crystal & symmetry & case & functional & remark & m$_e$* [mₑ] \\
\hline
Zn5In2Te8 & I-4m2 & - & r2SCAN+rVV10 & - & 0.18 \\
C$_{14}$H$_{32}$CaN$_{10}$O$_{16}$ & P$\bar{1}$, #2 & - & r2SCAN+rVV10 & - & 8.00 \\
Ba4 In2 S5 Se2 & P4/mbm, #127 & - & r2SCAN+rVV10 & - & 0.42 \\
ZrF4 & C2/c & - & DFT-r2SCAN & - & 1.40 \\
ordered Mg$_{0.5}$Zn$_{0.5}$Se & Pmc2$_1$, #26 & - & DFT-HSE06 & - & 0.17 \\
Li1 N7 P4 & Pmn2$_1$, #31 & - & DFT-r2SCAN & - & 1.50 \\
Pt2 S6 Ti1 & R$\bar{3}$, #148 & - & rev-vdW-DF2 & - & 1.47 \\
Gd2 Na1 O6 W1 & C2/m, #12 & - & r2SCAN+U & - & 5.70 \\
Eu2ScSbO6 & Fm-3m & - & DFT-r2SCAN & - & 0.56 \\
ordered Cs$_{1.5}$Rb$_{0.5}$CoBr$_4$ & P$\bar{3}$m1, #164 & - & r2SCAN+U+rVV10 & - & 34.00 \\
Cs2UBr6Cl & R-3 & - & r2SCAN+U & - & 6.40 \\
Ca2 Na2 O6 Os1 & C2/m, #12 & - & DFT-r2SCAN & - & 41.00 \\
ordered Sr$_{0.5}$Ca$_{0.5}$O$_2$ & C2/m, #12 & - & DFT-r2SCAN & doubtful: it relaxed to a cell whose proportions differ from the given one's by over 8% & 0.73 \\
ordered Hf$_{0.5}$Zr$_{0.5}$CoAs & P$\bar{4}$m2, #115 & - & DFT-PBEsol & doubtful & 0.79 \\
Bi3 La1 Mn8 O20 & Pm, #6 & - & r2SCAN+U & - & 4.80 \\
MgHfV2O6 & P1 & - & r2SCAN+U & - & 21.00 \\
zircon-type lutetium orthovanadate & I4$_1$/amd, #141 & (001) plane strained biaxially by +3% & DFT-HSE06 & - & 1.12 \\
Cd1 Cl4 V1 & C2/m, #12 & - & r2SCAN+U+rVV10 & - & 0.48 \\
Ba2 Mg1 Sr1 Te4 & P2/m, #10 & - & DFT-r2SCAN & doubtful & 0.40 \\
F6 La1 Rb3 & C2/m, #12 & - & DFT-PBEsol & - & 0.55 \\
Bi1 F5 Zn1 & C2/c, #15 & - & DFT-r2SCAN & - & 0.76 \\
ordered MgS$_{0.4}$Se$_{0.2}$Te$_{0.4}$ & C2/m, #12 & - & DFT-PBEsol & - & 0.27 \\
Ca1 Cs1 H4 Rb1 & I4mm, #107 & - & DFT-r2SCAN & - & 0.79 \\
As3 Ga5 S3 & Pmm2, #25 & - & DFT-r2SCAN & - & 0.17 \\